DFT results

Within HSE, Bi2K2O5 (space group P1, No. 1) is found to have a theoretical min. direct gap of 3.55 eV, a theoretical band-gap energy (incl. SOC) of 3.24 eV and a theoretical lowest direct energy gap with spin–orbit effects of 3.47 eV.
Within r2SCAN+rVV10, SnSb4Se7 (space group P21/m) is found to have a theoretical min. direct gap of 0.70 eV and a theoretical band-gap energy (incl. SOC) of 0.40 eV.
Within HSE, GeV4Te4S4 (space group F-43m) is found to have a theoretical min. direct gap of 0.27 eV.
BiAgCl4 (space group C2/c, No. 15) was studied in HSE, where its theoretical min. direct gap equals 4.21 eV, its theoretical band-gap energy (incl. SOC) equals 3.10 eV and its theoretical lowest direct energy gap with spin–orbit effects equals 3.14 eV.
Within HSE, Zn13Li6O16 (space group P-43n, No. 218) is found to have a theoretical min. direct gap of 3.17 eV.
Within HSE, KBaPO4 (space group Pnma) is found to have a theoretical min. direct gap of 6.91 eV and a theoretical band-gap energy (incl. SOC) of 6.91 eV.
WY6O12 (space group R-3, No. 148) was studied in HSE, where its theoretical min. direct gap equals 4.63 eV.
Within HSE, LiBC (space group P6_3/mmc, No. 194) is found to have a theoretical min. direct gap of 1.95 eV, a crystal density of 2.19 g/cm^3 and an energy relative to the most stable decomposition products of -96 meV/atom.
PuHI2 (space group R3m, No. 160) was studied in HSE, where its theoretical min. direct gap equals 2.97 eV.
ScCl5 (space group P2/m, No. 10) was studied in HSE, where its theoretical min. direct gap equals 3.82 eV and its theoretical band-gap energy (incl. SOC) equals 3.73 eV.
Within HSE, clinopyroxene FeNaGe2O6 is found to have a theoretical min. direct gap of 4.18 eV.
InHg2AgS4 (space group Cm, No. 8) was studied in HSE, where its theoretical min. direct gap equals 0.69 eV, its theoretical band-gap energy (incl. SOC) equals 0.68 eV and its theoretical lowest direct energy gap with spin–orbit effects equals 0.68 eV.